First-principles data

Calculations on CaAu2Ga4 (Pnma) with r²SCAN yield a distance to the convex hull of 12 meV/atom, an atomization energy per atom of 3.36 eV/atom, a DOS(E_F) of 0.30 per eV per atom, a Sommerfeld parameter γ from the bare DOS at E_F of 4.90 mJ/(mol K²), a density of 9.03 g/cm³ and a ΔH_f (incl. SOC) of -0.485 eV/atom.

With r²SCAN, we obtain for Ta5V (Cmmm) a distance to the convex hull of 56 meV/atom, an atomization energy per atom of 7.39 eV/atom, a DOS(E_F) of 1.05 per eV per atom, a Sommerfeld parameter γ from the bare DOS at E_F of 14.88 mJ/(mol K²), a density of 15.13 g/cm³ and a ΔH_f (incl. SOC) of 0.012 eV/atom.

Calculations on Co4Ti5V (P4/mmm) with r²SCAN yield a distance to the convex hull of 18 meV/atom, an atomization energy per atom of 5.01 eV/atom, a DOS(E_F) of 0.70 per eV per atom, a Sommerfeld parameter γ from the bare DOS at E_F of 16.4 mJ/(mol K²) and a density of 6.37 g/cm³.

Calculations on TlPtSe (C2/m) with r2SCAN+rVV10 yield a distance to the convex hull of 27 meV/atom, an atomization energy per atom of 4.09 eV/atom, a DOS(E_F) of 0.15 per eV per atom, a Sommerfeld parameter γ from the bare DOS at E_F of 1.05 mJ/(mol K²), a density of 10.75 g/cm³ and a ΔH_f (incl. SOC) of -0.325 eV/atom.

With r2SCAN+rVV10, we obtain for Sr4InSnN2 (Amm2) a distance to the convex hull of 53 meV/atom, an atomization energy per atom of 3.66 eV/atom, a DOS(E_F) of 0.27 per eV per atom, a Sommerfeld parameter γ from the bare DOS at E_F of 5.12 mJ/(mol K²), a density of 5.02 g/cm³ and a ΔH_f (incl. SOC) of -0.729 eV/atom.

Calculations on Cu4CoS4 (I-42m) with r²SCAN yield a distance to the convex hull of 36 meV/atom, an atomization energy per atom of 3.88 eV/atom, a DOS(E_F) of 0.12 per eV per atom, a Sommerfeld parameter γ from the bare DOS at E_F of 2.43 mJ/(mol K²) and a density of 4.97 g/cm³.

Calculations on Hf2Pd9Sb (P4/mmm) with r²SCAN yield a distance to the convex hull of 18 meV/atom, an atomization energy per atom of 5.06 eV/atom, a DOS(E_F) of 0.28 per eV per atom, a Sommerfeld parameter γ from the bare DOS at E_F of 7.8 mJ/(mol K²), a density of 12.47 g/cm³ and a ΔH_f (incl. SOC) of -0.710 eV/atom.

Calculations on AlMg3Zn8 (R3m) with r²SCAN yield a distance to the convex hull of 47 meV/atom, an atomization energy per atom of 1.79 eV/atom, a DOS(E_F) of 0.29 per eV per atom, a Sommerfeld parameter γ from the bare DOS at E_F of 8.3 mJ/(mol K²) and a density of 5.44 g/cm³.

Calculations on V2Rh5Ge (Pbam) with r²SCAN yield a distance to the convex hull of 0.0 meV/atom, an atomization energy per atom of 5.54 eV/atom, a DOS(E_F) of 0.87 per eV per atom, a Sommerfeld parameter γ from the bare DOS at E_F of 16.32 mJ/(mol K²) and a density of 10.5 g/cm³.

Calculations on La4InGe3 (Pmm2) with r²SCAN yield a distance to the convex hull of 52 meV/atom, an atomization energy per atom of 4.58 eV/atom, a DOS(E_F) of 0.57 per eV per atom, a Sommerfeld parameter γ from the bare DOS at E_F of 10.72 mJ/(mol K²) and a density of 6.47 g/cm³.

Calculations on BaPdZnSi2 (I-4m2) with r²SCAN yield a distance to the convex hull of 68 meV/atom, an atomization energy per atom of 3.88 eV/atom, a DOS(E_F) of 0.38 per eV per atom, a Sommerfeld parameter γ from the bare DOS at E_F of 4.40 mJ/(mol K²) and a density of 6.06 g/cm³.

With r²SCAN, we obtain for CrMn6Co5 (Cmmm) a distance to the convex hull of 30 meV/atom, an atomization energy per atom of 4.03 eV/atom, a DOS(E_F) of 0.61 per eV per atom, a Sommerfeld parameter γ from the bare DOS at E_F of 17.2 mJ/(mol K²) and a density of 7.91 g/cm³.